Simulation summary

compound, space group, functional, remark, total spin moment [μB/formula unit]
RbNa7Co2O6, No. 12, r2SCAN meta-GGA, -, 0.00
Ca5Mg4(AsO4)6, No. 98, r2SCAN meta-GGA, -, 0.00
Hf9Zr4Fe23, No. 157, r2SCAN meta-GGA, -, 41.64
VOF2, No. 9, r²SCAN+rVV10, -, 0.00
PdIn26N27, F-43m, HSE06 hybrid DFT, the magnetic order is undecided, 3.00
Ca2Co17, R-3m, r2SCAN meta-GGA, -, 30.22
RhTeCl, No. 12, r²SCAN+rVV10, -, 0.00
Tl3(TeO3)F, No. 160, r2SCAN meta-GGA, -, 0.00
AgAuSc2O4, No. 164, r2SCAN meta-GGA, -, 0.00
Cs2P3, No. 69, r²SCAN+rVV10, -, 0.00
Ti3VO8, Cm, DFT-LDA, another spin order may be lower, 0.97
HfMo3O8, No. 156, r2SCAN meta-GGA, -, 0.00
YAlH6, No. 166, HSE06 hybrid DFT, -, 0.00
ZrNb2W, No. 225, GGA-PBEsol, -, 0.00
Rh4Au2Ni5, No. 2, HSE06 hybrid DFT, doubtful: the cell isn't fully relaxed; another spin order may be lower, 9.58
LuCoGeO5, No. 55, r2SCAN meta-GGA, -, 0.00
Li4Fe3NiO8, R-3m, GGA-PBEsol, doubtful; another spin order may be lower, 5.18
Ni7Zn3, No. 12, GGA-PBEsol, -, 1.59
Cr5B2P, No. 140, GGA-PBEsol, -, 0.00
K4CdP2, No. 166, r2SCAN meta-GGA, -, 0.00
RbTlAgBr6, C2, r²SCAN+rVV10, -, 0.00
Co2Cu3, No. 166, GGA-PBE, other calculations of this phase find no net moment, 3.22
Be2PH, Cmcm, r²SCAN+rVV10, -, 0.00
Mn5CdO8, No. 22, PBE+U, another spin order may be lower, 5.00